Crystal & Symmetry & Functional & Result \\
\hline
Ba3SmInS6 & R-3c & r2SCAN+rVV10 shifted to the HSE06 gap & refractive index n (λ → ∞) 2.34; optical dielectric constant 5.46; refractive index at a wavelength of 589 nm 2.46; long-wavelength Δn 0.089; refractive-index anisotropy at 589 nm 0.117; Abbe number 15 \\
Cs₂C₃HO₃N₃·2H₂O & No. 44 & r2SCAN shifted to the HSE06 gap & refractive index n (λ → ∞) 1.60; optical dielectric constant 2.57; refractive index at a wavelength of 589 nm 1.62; long-wavelength Δn 0.190; refractive-index anisotropy at 589 nm 0.207; Abbe number 46 \\
Al1 Fe1 Os1 Ta1 & No. 216 & r2SCAN shifted to the HSE06 gap & refractive index n (λ → ∞) 4.57; optical dielectric constant 20.8; refractive index at a wavelength of 589 nm 5.80; photon energy at which the direct absorption coefficient reaches 1 μm⁻¹ 1.50 eV; calculated energy difference ΔE (absorption onset minus band gap) 0.32 eV; photon energy at which the direct absorption coefficient reaches 10 μm⁻¹ 1.94 eV \\
Cs1 F4 Hg1 & No. 15 & r2SCAN shifted to the HSE06 gap & refractive index n (λ → ∞) 1.74; optical dielectric constant 3.03; refractive index at a wavelength of 589 nm 1.93; long-wavelength Δn 0.157; refractive-index anisotropy at 589 nm 0.373; photon energy at which the direct absorption coefficient reaches 1 μm⁻¹ 2.17 eV \\
PbMgCoF6 & P-31c & r2SCAN+U shifted to the HSE06 gap & refractive index n (λ → ∞) 1.57; optical dielectric constant 2.47; refractive index at a wavelength of 589 nm 1.59; long-wavelength Δn 0.001; refractive-index anisotropy at 589 nm 0.001; Abbe number 49 \\
H1 O7 P2 V1 & No. 4 & r2SCAN+U shifted to the HSE06 gap & refractive index n (λ → ∞) 1.65; optical dielectric constant 2.72; refractive index at a wavelength of 589 nm 1.67; long-wavelength Δn 0.077; refractive-index anisotropy at 589 nm 0.088; Abbe number 37 \\
Cs3 F5 Mg1 & No. 140 & r2SCAN shifted to the HSE06 gap & refractive index n (λ → ∞) 1.48; optical dielectric constant 2.20; refractive index at a wavelength of 589 nm 1.49; long-wavelength Δn 0.001; refractive-index anisotropy at 589 nm 0.001; Abbe number 82 \\
F4 Fr2 Sr1 & No. 139 & r2SCAN shifted to the HSE06 gap & refractive index n (λ → ∞) 1.53; optical dielectric constant 2.33; refractive index at a wavelength of 589 nm 1.54; long-wavelength Δn 0.003; refractive-index anisotropy at 589 nm 0.003; Abbe number 78 \\
C₁₄H₁₄S₂ & No. 4 & r2SCAN+rVV10 shifted to the HSE06 gap & refractive index n (λ → ∞) 1.83; optical dielectric constant 3.34; refractive index at a wavelength of 589 nm 1.88; long-wavelength Δn 0.073; refractive-index anisotropy at 589 nm 0.084; Abbe number 22 \\
Eu1 Fe1 H6 Na1 & No. 216 & r2SCAN shifted to the HSE06 gap & refractive index n (λ → ∞) 2.57; optical dielectric constant 6.60; photon energy at which the direct absorption coefficient reaches 1 μm⁻¹ 1.70 eV; calculated energy difference ΔE (absorption onset minus band gap) 0.00 eV; photon energy at which the direct absorption coefficient reaches 10 μm⁻¹ 1.70 eV \\
Ca2 N4 Np1 Sr1 & No. 74 & r2SCAN shifted to the HSE06 gap & refractive index n (λ → ∞) 2.50; optical dielectric constant 6.26; refractive index at a wavelength of 589 nm 2.72; long-wavelength Δn 0.186; refractive-index anisotropy at 589 nm 0.204; photon energy at which the direct absorption coefficient reaches 1 μm⁻¹ 2.52 eV \\
Na2Ni(AsO4)(CO3) & P21/m & r2SCAN+U shifted to the HSE06 gap & refractive index n (λ → ∞) 1.99; optical dielectric constant 3.96; long-wavelength Δn 0.359; refractive-index anisotropy at 589 nm 0.990; photon energy at which the direct absorption coefficient reaches 1 μm⁻¹ 1.77 eV \\
C₂₆H₃₈Cl₂N₂O₄Ru₂ & No. 2 & r2SCAN+rVV10 shifted to the HSE06 gap & refractive index n (λ → ∞) 1.76; optical dielectric constant 3.09; refractive index at a wavelength of 589 nm 1.80; long-wavelength Δn 0.085; refractive-index anisotropy at 589 nm 0.100; Abbe number 26 \\
B1 Ba1 Se4 Y1 & No. 11 & r2SCAN+rVV10 shifted to the HSE06 gap & refractive index n (λ → ∞) 2.51; optical dielectric constant 6.28; refractive index at a wavelength of 589 nm 2.66; long-wavelength Δn 0.073; refractive-index anisotropy at 589 nm 0.091; photon energy at which the direct absorption coefficient reaches 1 μm⁻¹ 3.06 eV \\
PtSe & P42/mmc & r2SCAN shifted to the HSE06 gap & refractive index n (λ → ∞) 3.41; optical dielectric constant 11.6; refractive index at a wavelength of 589 nm 4.34; long-wavelength Δn 0.663; refractive-index anisotropy at 589 nm 1.644; photon energy at which the direct absorption coefficient reaches 1 μm⁻¹ 1.82 eV \\
Cd1 Mg1 Te2 & No. 38 & r2SCAN+rVV10 shifted to the HSE06 gap & refractive index n (λ → ∞) 2.48; optical dielectric constant 6.16; refractive index at a wavelength of 589 nm 2.72; long-wavelength Δn 0.033; refractive-index anisotropy at 589 nm 0.038; photon energy at which the direct absorption coefficient reaches 1 μm⁻¹ 2.36 eV \\